DFT results

ThSbI (Pmmn) / optB86b-vdW / conventional cell volume 242.6 Å³ / number of atoms in the cell 6
InBAsSb (R3m) / PET-OMat-S (machine-learned potential) / conventional cell volume (hexagonal axes, 12 atoms) 264.7 Å³
3C-carborundum / DFT (PBE) / conventional cell volume (8 atoms) 83.98 Å³
BiGa15Te8Se32 (I-4) / HSEsol / conventional cell volume (112 atoms) 2892 Å³